Compound & Space group & Theory & 450 nm reflectance [%] & 550 nm reflectance [%] & 633 nm reflectance [%] & 650 nm reflectance [%] \\
\hline
Au$_{2}$MgBa$_{2}$ & Ibam & DFT-r2SCAN & 52 & 64 & 63 & 61 \\
CaNb2Ru3 & P4/mmm & DFT-r2SCAN & 57 & 56 & 55 & 56 \\
LaY3B24 & P4/mmm & DFT-r2SCAN & 27 & 16 & 5 & 10 \\
Sn$_{3}$Ru$_{2}$La$_{3}$ & C2/m & DFT-r2SCAN & 50 & 53 & 53 & 52 \\
Zn$_{4}$Pt$_{5}$Hf & P4/mmm & DFT-r2SCAN & 47 & 55 & 65 & 66 \\
FeRhAl2 & P4/mmm & DFT-r2SCAN & 45 & 47 & 54 & 56 \\
Ag$_{2}$CoY$_{5}$ & Pbam & DFT-r2SCAN & 53 & 56 & 56 & 56 \\
ZnMg & Pmma & DFT-r2SCAN & 84 & 79 & 84 & 85 \\
Cu$_{4}$CaAs$_{2}$ & P4$_{2}$/mnm & DFT-r2SCAN & 46 & 52 & 51 & 51 \\
Ga$_{5}$ZnMg$_{4}$ & P4/mmm & DFT-r2SCAN & 73 & 74 & 90 & 91 \\
Ca2Ir4GeSi3 & P-4m2 & DFT-r2SCAN & 49 & 55 & 57 & 57 \\
Rh$_{5}$Nb$_{2}$Zr & Pbam & DFT-r2SCAN & 59 & 56 & 59 & 59 \\
NbGe2 & P6422 & DFT-r2SCAN & 57 & 58 & 59 & 58 \\
Zn$_{3}$Ir$_{2}$La$_{2}$ & C2/m & DFT-r2SCAN & 48 & 50 & 51 & 51 \\
Ti3Ni12Sb & P4/mmm & DFT-r2SCAN & 65 & 63 & 66 & 66 \\
PtIr$_{5}$Rh$_{4}$ & C2/m & DFT-r2SCAN & 76 & 78 & 78 & 79 \\
V3GaC & Cmcm & DFT-r2SCAN & 51 & 52 & 54 & 54 \\
Ga$_{2}$Ni$_{2}$CaB & P4/mmm & DFT-r2SCAN & 41 & 48 & 45 & 44 \\
SrPd2Al & R-3m & DFT-r2SCAN & 45 & 50 & 62 & 65 \\
Chevrel-phase Mo$_{6}$YbS$_{8}$ & - & DFT-r2SCAN & 39 & 47 & 44 & 43 \\
PtIr$_{2}$CoLa$_{6}$ & R3 & DFT-r2SCAN & 46 & 48 & 49 & 51 \\
Pt2Ag2Au5 & P-1 & DFT-r2SCAN & 54 & 60 & 64 & 65 \\
Pt$_{2}$TiMgSr & I$\bar{4}$m2 & DFT-r2SCAN & 49 & 40 & 49 & 49 \\
PtSe$_{2}$ & Cmcm & DFT-r2SCAN & 60 & 61 & 63 & 63 \\